DFT results

crystal & symmetry & system & theory & remark & result \\
\hline
InGaS₃ & Cmc2₁ & +2.4% biaxial strain in the (010) plane & r2SCAN+D3(BJ) & doubtful & directionally averaged hole effective mass (harmonic mean) 0.809 m0 \\
IrN₂ & P2₁/c & +0.5% uniaxial strain along [010] & MS1 & - & directionally averaged hole effective mass (harmonic mean) 0.398 m0 \\
Sr2ZrPbO6 & Pmma & - & r²SCAN & doubtful & directionally averaged hole effective mass (harmonic mean) 2.694 m0 \\
K₃NaAg₂SbBi & Imm2 & - & GGA-PBEsol & - & directionally averaged hole effective mass (harmonic mean) 1.072 m0; relative energy vs. the Pm ordering with 48% heteroatomic pairs 0.583 meV per atom \\
YLuH2O2S2 & Pm & +2.4% biaxial strain in the (001) plane & SCAN & - & directionally averaged hole effective mass (harmonic mean) 1.100 m0; 50th-percentile optical transition energy 7.155 eV; elastic strain energy 6.781 meV per atom; direction-averaged in-plane stress σ_ip (positive for tension) 3.312 GPa \\
Al6SbAs5 & Cm & - & r²SCAN & doubtful: the gap is so narrow that the bands may be inverted & directionally averaged hole effective mass (harmonic mean) 0.212 m0 \\
Fr3Ag3Sb2 & R-3m & - & N12 & - & directionally averaged hole effective mass (harmonic mean) 0.649 m0; G_H 6.91 GPa; modulus of elasticity (Hill average) 18.03 GPa; C11 25.90 GPa; C12 8.70 GPa; C13 9.93 GPa \\
ordered Mg₀.₇₅Zn₀.₂₅S₀.₅Te₀.₅ & Pmm2 & - & PBEsol+D3(BJ) & doubtful & directionally averaged hole effective mass (harmonic mean) 0.729 m0 \\
B6As5Sb & Pm & -2% biaxial strain in the (100) plane & GGA-PBEsol & - & directionally averaged hole effective mass (harmonic mean) 0.237 m0; elastic strain energy 12.43 meV per atom; direction-averaged in-plane stress σ_ip (positive for tension) -7.125 GPa \\
KNaTeBr₂Cl₄ & C2 & - & rMS-RPBEl & doubtful & directionally averaged hole effective mass (harmonic mean) 5.973 m0 \\
Sn₃Cd₂S₅ & R3m & - & vdW-DF-C09 & - & directionally averaged hole effective mass (harmonic mean) 0.608 m0 \\
ordered BeBr₁.₅I₀.₂₅Cl₀.₂₅ & P1 & - & DFT-LDA & doubtful & directionally averaged hole effective mass (harmonic mean) 1.144 m0 \\